ScCo2TaO6 (R3) was studied in r²SCAN (remark: doubtful: the cells may be in different spin or electronic states, so their differences needn't come from the stated change; another spin order may be lower), where its magnetic moment equals 2.0 μB/formula unit. Ti2Ga (P63/mmc, No. 194) was studied in HSEsol, where its magnetic moment equals 0.83 μB per formula unit. Within r2SCAN+U, MnV3O7 (Pnma) is found to have a magnetic moment per formula unit of 8.00 μB. Within LDA, CaCoSn (P4/nmm, No. 129) is found to have a net magnetic moment of 0.46 μB/formula unit. Within r²SCAN, Sr2MnPd3Ge4 (P-4m2, No. 115) is found to have a net magnetic moment of 3.57 μB/formula unit. Within r2SCAN+rVV10, Na2Sc2PaSe6 (C2/m) is found to have a total spin moment of 1.00 μB/formula unit. Within r²SCAN, Ag6SF5 (C2/m) is found to have a net moment of 0.00 μB/formula unit. Ho2Be2GeO7 (P-421m) was studied in r2SCAN+rVV10 (remark: 4f moments left out), where its net moment equals 0.00 μB/formula unit.